Calculated properties

Formula & Symmetry & Functional & Result \\
\hline
layered α-AlLiO₂ & - & PBE & unit cell volume (hexagonal axes) 98.95 Å³; number of atoms in the cell 12 \\
SiC & #187 & SCAN & unit-cell volume (4 atoms) 43.57 Å³ \\
GaTiBr₆ & #148 & HSE06 & conventional cell volume (hexagonal axes) 661.1 Å³; number of atoms in the cell 24; volume per atom 27.55 Å³ \\
Be₂NiCo & #26 & r2SCAN & unit-cell volume 72.00 Å³; number of formula units Z 2 \\
BaI₂ & #164 & PBE+D3(BJ) & cell volume 150.8 Å³; number of atoms in the cell 3; volume per atom 50.26 Å³ \\
Tl₂Rb₃CsCl₁₀ & #25 & HSE06 & unit cell volume 584.1 Å³; number of formula units Z 1 \\
PbSn₂Si & #156 & PBE & unit cell volume (Z = 2) 269.8 Å³; volume per atom 33.72 Å³ \\
Al₅Rh₄Nb & #123 & BEEF-vdW & unit cell volume (10 atoms) 142.6 Å³ \\
CsKNaH2F & I4mm & r2SCAN+D3(BJ) & conventional cell volume (Z = 2) 264.2 Å³ \\
CuV₅ & #65 & PBEsol & cell volume V 152.1 Å³; number of atoms in the cell 12; volume per atom 12.68 Å³ \\
AlB2-type TiB2 & P6/mmm & r2SCAN+rVV10 & unit cell volume 25.44 Å³; number of formula units Z 1 \\
Zn₂STe & #160 & MACE-MPA-0 (machine-learned potential) & unit-cell volume (hexagonal axes) 296.4 Å³; number of atoms in the cell 12; volume per atom 24.70 Å³ \\
Mn₂KCl₆ & #7 & r2SCAN & cell volume V 446.0 Å³; number of atoms in the cell 18 \\
GaN & - & WC & volume of the conventional unit cell (Z = 2) 45.64 Å³ \\
MoNbSnO₆ & #102 & r2SCAN+U & unit cell volume (Z = 2) 217.1 Å³ \\
Sn₃C & #31 & PBEsol & cell volume V (8 atoms) 190.5 Å³ \\